Crystal & Symmetry & System & expt. & Method & Remark & Result \\
\hline
InRhTiO$_{5}$ & P2$_{1}$/c, no. 14 & - & - & PET-MAD, harmonic, on a structure that the potential relaxed and DFT didn't & - & MLIP ratio of the top to the bottom of the first phonon gap (1 if gapless) 1.03; MLIP zero-point energy E$_{ZPE}$ 68.1 meV per atom; harmonic lattice entropy at 298 K from ML force field phonons 149.6 J/(mol K) \\
ScV(BO$_{3}$)$_{2}$ & R$\bar{3}$, no. 148 & - & - & r²SCAN, quasi-harmonic to first order, at constant pressure, with the electrons' part, if any & - & C$_{P}$ (r²SCAN, T = 300 K) 156 J/(mol K) \\
Ag$_{3}$PdBr$_{8}$ & R$\bar{3}$m, no. 166 & - & - & r²SCAN+rVV10 & - & energy above the hull (EAH) 43 meV per atom; cohesive energy 2.47 eV/atom; density of states at the Fermi level 0.83 per eV per atom; bare Sommerfeld coefficient 23.5 mJ/(mol K²); density 5.51 g/cm³ \\
epsilon-NbN & P6$_{3}$/mmc, no. 194 & - & NbN (phase not stated): band gap 0 eV (a metal, no gap), Sommerfeld coefficient 2.6 mJ/(mol K²) (low-temperature specific heat) & PBEsol+DMFT at 600 K with a fixed double counting, paramagnetic & - & DMFT bandgap E$_{g}$ in the PM phase 0.0 eV; mass enhancement m*/m from DFT+DMFT 1.14; Sommerfeld constant per formula unit calculated within DMFT 3.9 mJ/(mol K²); largest DMFT instantaneous on-site magnetic moment (z component) 1.60 μB; maximum persistent local magnetic moment along one axis in the paramagnetic state (DMFT) 0.14 μB \\
ScPdSn & P$\bar{6}$2c, no. 190 & - & - & DFT (r2SCAN) & - & energy above the hull (EAH) 0.0 meV per atom; cohesive energy 4.68 eV/atom; density of states at the Fermi level 0.33 per eV per atom; bare Sommerfeld coefficient 2.34 mJ/(mol K²); density 7.70 g/cm³; ΔH$_{f}$ (incl. SOC) -0.878 eV/atom \\
Sr2CuGa3Al4 & P-4m2 & - & - & DFT (r2SCAN) & - & energy above the hull (EAH) 49 meV per atom; cohesive energy 3.42 eV/atom; density of states at the Fermi level 0.28 per eV per atom; bare Sommerfeld coefficient 6.7 mJ/(mol K²); density 4.50 g/cm³ \\
TiRuAl$_{2}$ & P4/mmm, no. 123 & - & - & PET-OMAD-S (machine-learned potential) & - & lowest optical-branch frequency at the BZ center (negative for an imaginary mode) 164.8 1/cm; mean linear thermal expansivity at 300 K 8.754 ppm/K; macroscopic Grüneisen parameter at 300 K 1.363; heat capacity at constant pressure (300 K) 89.96 J/(mol K); entropy at 298.15 K 102.20 J/(mol K) \\
CoPd$_{2}$Pt & R3m, no. 160 & - & - & PBEsol+DMFT & - & electronic heat capacity coefficient 72.32 mJ/(mol K²) \\
VCoRhGe & I$\bar{4}$m2, no. 119 & - & - & DFT (r2SCAN) & - & energy above the hull (EAH) 89 meV per atom; cohesive energy 5.00 eV/atom; density of states at the Fermi level 0.34 per eV per atom; bare Sommerfeld coefficient 3.24 mJ/(mol K²); density 9.36 g/cm³ \\
SrAu6Zn3 & P21/c & - & - & DFT (r2SCAN) & - & energy above the hull (EAH) 53 meV per atom; cohesive energy 3.03 eV/atom; density of states at the Fermi level 0.28 per eV per atom; bare Sommerfeld coefficient 6.7 mJ/(mol K²); density 12.86 g/cm³; ΔH$_{f}$ (incl. SOC) -0.361 eV/atom \\
TaNbRu$_{2}$Co$_{2}$Al$_{2}$ & P$\bar{4}$m2, no. 115 & periodic 1/1 multilayer & - & PBEsol+DMFT & - & electronic heat capacity coefficient 36.624 mJ/(mol K²) \\
CrB$_{3}$ & R$\bar{3}$m, no. 166 & - & - & PBEsol+DMFT & - & electronic heat capacity coefficient 4.176 mJ/(mol K²) \\
antiperovskite Ca3NBi & Pm-3m & - & - & DFT (PBEsol) & - & mean linear thermal expansivity at 300 K 13.18 ppm/K; macroscopic Grüneisen parameter at 300 K 1.405; heat capacity at constant pressure (300 K) 116.05 J/(mol K); entropy at 298.15 K 158.55 J/(mol K) \\
Ni$_{3}$Ga$_{7}$ with 1/6 of the Ni sublattice occupied by Zn and 6/14 of the Ga sublattice by Sn & - & - & - & DFT (r2SCAN) & it fails the test of stability & volume change relative to the constituent elements -9.34 %; formation energy -0.108 eV/atom; formation energy relative to competing phases 0.16 eV/atom \\
NiBi$_{2}$ & C2/m, no. 12 & - & - & r²SCAN+rVV10 & - & energy above the hull (EAH) 1 meV per atom; cohesive energy 3.33 eV/atom; density of states at the Fermi level 0.45 per eV per atom; bare Sommerfeld coefficient 3.21 mJ/(mol K²); density 11.24 g/cm³; ΔH$_{f}$ (incl. SOC) 0.049 eV/atom \\
NH4BAsO4F & Cc & - & - & r²SCAN+rVV10 & - & C$_{V}$ at 50 K 22 J/(mol K); C$_{V}$ at 100 K 58 J/(mol K); C$_{V}$ at 200 K 115 J/(mol K); C$_{V}$ at 298 K 150 J/(mol K); C$_{V}$ at 600 K 211 J/(mol K); C$_{V}$ at 1000 K 247 J/(mol K) \\